First-principles data

## CaScSb in I4/mmm
r2SCAN+rVV10 results
perceptual lightness L*: 64
a* coordinate in CIELAB color space: -4
b* coordinate in CIELAB colour space: -10
CIELAB chroma C*: 10

## Mg8Ni2In in C2/m
r2SCAN results
perceptual lightness L*: 89
a* coordinate in CIELAB color space: 0.00
b* coordinate in CIELAB colour space: -1
CIELAB chroma C*: 1